* Ti5NbIn4 [P4/mmm]: r²SCAN on-site magnetic moment m_Nb 0.11 Bohr magnetons
* Ti2AlN MAX phase: r²SCAN absorption cross section per particle volume (C_abs/V) for a small sphere immersed in water, 400 to 700 nm 13 μm²/μm³, absorption cross section per particle volume (C_abs/V) for a small sphere immersed in water, 700 to 1350 nm 6.0 μm²/μm³
* alpha-quartz SiO2 [P3221], C dopant on a Si site paired with the Li interstitial (C_Si–Li_i): PBE0 (remark: C_Si–Li_i can rearrange into a lower defect) charge-state transition level (+/0) referenced to the VBM 6.11 eV, charge-state transition level (0/−) referenced to the VBM 6.26 eV
* ordered Mg0.5Zn0.5Ga [Pnma]: r²SCAN real part of the dielectric function at 633 nm -13, dielectric loss factor ε″ at 633 nm wavelength 51
* CaZrO3 [R-3c]: r²SCAN average Ca Bader charge 1.61 e, average Zr Bader charge 2.66 e, average O Bader charge -1.42 e
* SrEuCl4 [P4/mmm]: r²SCAN+rVV10 shifted to the HSE06 gap threshold energy for direct absorption of 1 per micrometer 3.90 eV, computed onset energy in excess of the band gap E_g 0.16 eV, threshold energy for direct absorption of 10 per micrometer 4.46 eV, coefficient of direct absorption for 589 nm light 0.00 per μm, photovoltaic efficiency limit of a 0.5 μm film from direct optical transitions 0.1 %
* BaAl2Sb2O7 [R32], electrons: r²SCAN + spin-orbit coupling thermopower S with 1e+18 carriers/cm³ at 900 K -703 μV K⁻¹, thermopower S with 1e+19 carriers/cm³ at 900 K -504 μV K⁻¹, thermopower S with 1e+20 carriers/cm³ at 900 K -306 μV K⁻¹, thermopower S with 1e+21 carriers/cm³ at 900 K -112 μV K⁻¹
* AlSiP3 [Pnma]: HSE06 + spin-orbit coupling intrinsic conductivity per unit relaxation time (σ/τ) at T = 600 K 0.0014 ×10¹⁸ per Ω m s, intrinsic conductivity per unit relaxation time (σ/τ) at T = 900 K 0.042 ×10¹⁸ per Ω m s
* K2CrNp2Se6 [C2/m]: r²SCAN+rVV10 on-site magnetic moment m_Cr 3.05 Bohr magnetons
* RbInS2 [C2/c]: HSE06 computed smallest direct gap 3.23 eV
* Sb2Te3 [R-3m], (01-18) slab: LDA work function φ 4.5 eV [expt.: Sb2Te3 (R-3m): work function 4.45 eV (bulk material)]
* Ca2Au6Ge3 [P-62m]: PBEsol + spin-orbit coupling highest phonon energy ħω_max 29 meV
* MgCuIn2 [Cmcm]: r²SCAN (remark: metallic, and in good metals electrons carry most of the heat) Pugh's ratio B/G 2.43, longitudinal acoustic velocity 3.97 km s⁻¹, shear sound velocity 2.05 km s⁻¹, mean acoustic wave velocity 2.29 km s⁻¹, Debye temperature 251 K, κ_min 0.61 W m-1 K-1
* La2MgO4 [Cmce], (010) slab, O-terminated, with La beneath, from the bulk band edges: HSE06 surface ionization energy 5.2 eV
* SrLa2Rh [P63/mmc]: r²SCAN absorption cross section per particle volume (C_abs/V) for a small sphere immersed in water, 400 to 700 nm 24 μm²/μm³, absorption cross section per particle volume (C_abs/V) for a small sphere immersed in water, 700 to 1350 nm 7.6 μm²/μm³
* LiO [C2/m]: HSE06+BSE E_b (lowest direct exciton) 2.819 eV, lowest bright exciton energy 4.244 eV
* YNi3CuAl [P2/m]: r²SCAN elastic constant C11 231 GPa, elastic constant C12 98.5 GPa, elastic constant C13 92.2 GPa, elastic constant C22 259 GPa, elastic constant C23 94.9 GPa, elastic constant C33 214 GPa
* MgInAlTe4 [I-4]: HSE06 computed band gap 2.2 eV
* In2Al3P4Sb [R3m]: GGA-PBEsol computed band gap 0.5 eV
* β-MoSi2, As dopant on a Si site (As_Si): r²SCAN with HSE06 band edges (remark: further charges may be stable) charge-state transition level (+/0) referenced to the VBM 0.54 eV, charge-state transition level (+/0) under the CBM 0.00 eV
* Ba2Ca2Zn2AsPBi2 [Cm], at 4.5 gigapascals: PET-OMat-S+D3(BJ) (machine-learned potential) atomic volume 26 Å³/atom
* ordered CsI0.5Br3.5 [I4/mmm]: r²SCAN+rVV10 splitting of the top two valence bands 0.01 eV
* Ti4VC5 [C2/m]: anisotropic Eliashberg theory in r²SCAN anisotropic Migdal–Eliashberg critical temperature T_c (r²SCAN, SOC-corrected where applicable) 0.7 K
* ErP3O9 [Cc]: r²SCAN effective mass of electrons 0.55 m_e
* Ba2Ag3Al4Ge [P-4m2]: r²SCAN unscreened Drude plasma energy 3.97 eV, minimum unscreened plasma energy over polarizations 2.47 eV, energy of the lowest plasmon mode 11.19 eV, plasmonic FOM (−Re ε/Im ε) at 633 nm 0.55, solar energy absorption of an opaque layer 37 %, luminous transmittance of a 10 nm thick film 32 %
* Li2IrF6 [P-31m]: r²SCAN density 5.69 g cm⁻³, energy above the convex hull of competing phases 8 meV/atom, energy of cohesion 4.12 eV/atom
* ordered AlAs0.75Sb0.25 [P3m1]: PBEsol+D3(BJ) formation enthalpy -0.2 eV/atom
* Pt3Ag2Cu2 [I4mm]: SevenNet-0 (machine-learned potential) B_0 157 GPa
* HfRh2Ga [I4/mmm]: PET-OMat-S (machine-learned potential) atomic volume 16 Å³/atom
* Ga2B2AsSb3 [R3m]: GGA-PBEsol atomic volume 22 Å³/atom
* Mg3Ag2Zn3 [Pmmm]: r²SCAN absorption cross section per particle volume (C_abs/V) for a small sphere immersed in water, 400 to 700 nm 8.4 μm²/μm³, absorption cross section per particle volume (C_abs/V) for a small sphere immersed in water, 700 to 1350 nm 2.5 μm²/μm³
* FeAsO2Cl [P21/m]: r²SCAN+U average Fe Bader charge 1.45 e, average As Bader charge 1.80 e, average O Bader charge -1.26 e, average Cl Bader charge -0.72 e